Computed values

tetragonal BaRhCuSb2 (P4/nmm) was studied in r2SCAN, where its volume equals 23.5 Å³/atom. triclinic C16H24N2NiO14S2 (P-1) was studied in r2SCAN+rVV10, where its energy above hull equals 260 meV/atom, its cohesive energy equals 4.57 eV/atom and its density equals 1.79 g/cm³. Within r2SCAN, cubic NbWFe4 (F-43m) is found to have a formation energy of 0.05 eV/atom. Within r2SCAN, the (1 1 0) surface plane of orthorhombic TiP2S6 (Fdd2) (terminated by P over half a plane of S, 3 S and P, from the bulk band edges) is found to have a surface ionization energy of 6.30 eV.